| Crystal | Symmetry | Case | Method | Workfunction [eV] |
|---|---|---|---|---|
| (100) Mg₂MnN₄Sr surface | Pmn2₁ | SrMnN₂ termination above N | DFT-r2SCAN | 2.95 |
| (0001) NaS₃Sc₂ surface | P6₃/mmc | - | DFT-r2SCAN | 1.57 |